DFT results

## AgMn4Se8 in F-43m
r2SCAN results
incompressibility: 49 GPa

## Pd4GaAl3 in R-3m
r2SCAN results
incompressibility: 170 GPa